O5 Pa1 Sb1 Th2 (No. 129) by r2SCAN+rVV10 => cell volume 293.2 Å³, number of atoms in the cell 18
Rb2RuBr4Cl2 (C2/m) by r2SCAN+rVV10 => conventional cell volume (Z = 2) 531.7 Å³
Ce1 O6 Zr2 (No. 29) by DFT-r2SCAN => unit cell volume (36 atoms) 438.1 Å³
ZrLiPb2 (P4/nmm) by DFT-PBEsol => cell volume V (8 atoms) 176.1 Å³
monoclinic Fe4Al13 by rVV10 => volume of the unit cell 1472 Å³, number of atoms in the cell 102
Ag1 Hg2 In1 Se4 (No. 121) by SCAN+rVV10 => unit cell volume 450.4 Å³, number of formula units Z 2
In5AlN5P (P3m1) by MACE-MPA-0 (machine-learned potential) => unit cell volume (12 atoms) 198.0 Å³
B2 C1 Pr1 Pt2 (No. 139) by DFT-r2SCAN => cell volume 160.1 Å³, number of formula units Z 2
Al1 O2 Tl1 (No. 155) by r2SCAN+rVV10 => volume of the unit cell (hexagonal axes, Z = 6) 351.4 Å³
SrCl2·2H2O (No. 15) by r2SCAN+rVV10 => unit-cell volume 469.8 Å³, number of atoms in the cell 36, volume per atom 13.05 Å³
3R-MoSeS (R3m) by r2SCAN+D4 => cell volume (hexagonal axes) 174.0 Å³, number of formula units Z 3
C1 Ge1 Ta2 (No. 115) by DFT-PBE => conventional cell volume (Z = 1) 76.05 Å³
Ca1 Mg2 Pt3 (No. 123) by HSE12 => unit cell volume (6 atoms) 101.7 Å³
Ga2AlSb3 (Cm) by WC => unit cell volume 703.4 Å³, number of atoms in the cell 24
YAl2Ge2 (P-3m1) by PET-OMAD-S (machine-learned potential) => cell volume V 101.7 Å³, number of formula units Z 1
Hf1 Ni1 Rh5 Ti1 (No. 123) by DFT-PBEsol => unit cell volume 110.8 Å³, number of formula units Z 1